Simulation summary

Q: What does DFT-r2SCAN give for Pd2InSi (space group P21/c)?
A: The conventional cell volume (16 atoms) is 268.2 Å³.

Task: estimate the PET-MAD-S 1.6 (machine-learned potential) result for NaLiRaSnTe₄ (space group I-4).
Answer: conventional cell volume (16 atoms) 589.9 Å³

Task: estimate the PBEsol+D3(BJ) result for thortveitite-type Lu₂Si₂O₇.
Answer: conventional cell volume 272.4 Å³ and number of atoms in the cell 22

Q: What does DFT-r2SCAN give for U₂TaC₃ (space group R-3m)?
A: The conventional cell volume (hexagonal axes) is 241.0 Å³ and the number of atoms in the cell is 18.

Task: estimate the DFT-r2SCAN result for La₃Ga₂Ge₄ (space group C2/m).
Answer: conventional cell volume (18 atoms) 429.1 Å³

Task: estimate the PBE+D3(BJ) result for CdIn₂Se₄ (space group I-4m2).
Answer: conventional cell volume 355.9 Å³ and number of formula units Z 2

Q: What does r²SCAN+U give for Sr3Mn2O5Cl2 (space group I4/mmm)?
A: The conventional cell volume is 372.7 Å³, the number of formula units Z is 2 and the volume per atom is 15.53 Å³.

Q: What does SevenNet-0 (machine-learned potential) give for Hf₅Se₄ (space group I4/m)?
A: The conventional cell volume (18 atoms) is 390.8 Å³ and the volume per atom is 21.71 Å³.

Q: What does rev-vdW-DF2 give for PtTe (space group R-3m)?
A: The conventional cell volume (hexagonal axes) is 277.7 Å³, the number of atoms in the cell is 12 and the volume per atom is 23.14 Å³.

Q: What does DFT-HSE06 give for LaAgSb₂ (space group P4/nmm)?
A: The conventional cell volume (8 atoms) is 212.5 Å³.

Task: estimate the DFT-HSE06 result for In₄Al₄NAs₇ (space group R3m).
Answer: conventional cell volume (hexagonal axes) 1144 Å³ and number of atoms in the cell 48

Task: estimate the PET-OMat-S (machine-learned potential) result for Zn₃P₂ (space group Pn-3m).
Answer: conventional cell volume (Z = 2) 186.9 Å³ and volume per atom 18.69 Å³